Simulation summary

| compound | space group | functional | calculated least direct gap [eV] | calculated band gap with spin-orbit coupling [eV] |
|---|---|---|---|---|
| triclinic C22H30N4O6 | P-1, #2 | HSE06 hybrid DFT | 2.77 | 2.70 |